Calculated properties

rhombohedral lanthanum aluminate, Si–vacancy complex (Si_Al–V_La) | DFT (r2SCAN) | binding energy ((Si_Al–V_La) (q = -2) formed from Si_Al (q = +1) + V_La (q = -3), positive means attraction) 0.39 eV
ScSiTe3 (No. 162) | r2SCAN+rVV10 | occupied Te 5p band centre relative to the VBM -2.08 eV
PdCuSn4 (No. 123) | DFT (r2SCAN) | a-axis lattice constant 4.577 Å | c-axis length 6.413 Å | crystallographic density Dx 7.971 g/cc | average distance from each atom to its closest neighbor 2.787 Å | shortest Pd–neighbor distance in the first coordination shell 2.804 Å | longest Pd–neighbour distance in the first coordination sphere 2.804 Å
NiAl(110) on CdF2(111) (fluorite structure) | r2SCAN+rVV10 (remark: this method failed its lab check) | separation work 1.07 J m⁻² | metal–substrate work of adhesion Wa (not exceeding 2σ_metal) 1.07 J m⁻² | Young–Dupré contact angle 118 degrees
HfRh2Si2 (No. 139) | DFT (r2SCAN) | elastic stiffness C11 322 GPa | elastic stiffness C12 157 GPa | elastic stiffness C13 140 GPa | elastic stiffness C33 371 GPa | elastic stiffness C44 84.3 GPa | elastic stiffness C66 146 GPa
NiTe2 contact to GaSe monolayer | r2SCAN+rVV10 | ideal work of separation (unrelaxed) 0.263 J m⁻² | interlayer distance 3.471 Å | WF of the contact 4.657 eV | change in E_vac after adding the 2D layer -0.156 eV
Mg4B6O13 (I-43m) | hybrid DFT (HSE06) | ε_inf 2.66 | refr. index 1.63 | n_max − n_min 0.000 | reflectance R (hν < Eg) 0.057 | electronic part of the polarisability (αel) 17.8 Å³ per formula unit
CsCuC2 (No. 123) | HSE06+BSE | EB of the lowest-lying direct exciton 0.885 eV | excitation energy of the lowest-lying bright excitonic state 2.237 eV | onset energy of strong light absorption (abs. coeff. 10/μm) 2.071 eV
BaGaSnH (P3m1), Ga on Sn's site, in equilibrium with the phases into which the crystal would decompose | r2SCAN with HSE06 band edges | formation energy in the +1 charge state with the Fermi level at the valence band maximum 0.89 eV | formation energy in the 0 charge state with the Fermi level at the valence band maximum 0.54 eV | formation energy in the -1 charge state with the Fermi level at the valence band maximum 0.82 eV
Co8Ge2B3 (Pmmn) | DFT (r2SCAN) | EFG tensor eigenvalue Vzz for Ge 12.0 ×10²¹ V/m² | Ge-site field-gradient asymmetry parameter 0.43 | Ge quadrupolar coupling magnitude 56.9 MHz | highest pure quadrupole resonance frequency of germanium 9.34 MHz
La2Fe2Al (P4/mbm) | DFT (r2SCAN) | La 5d PDOS at EF (states/eV/La atom) 0.68 | La 4f PDOS at EF (states/eV/La atom) 0.097 | Fe 3d PDOS at EF (states/eV/Fe atom) 0.57 | Al 3p PDOS at EF (states/eV/Al atom) 0.58
amorphous 55.8SnO2–21.2Ga2O3–23ZnO (mol%) | r2SCAN+rVV10 (remark: a learned potential made the glass; this method failed its lab check; its conductivities tend to be low) | Allen-Feldman thermal conductivity at 300 K 0.856 W/(m K) | thermal diffusivity D at T = 300 K 0.333 mm²/s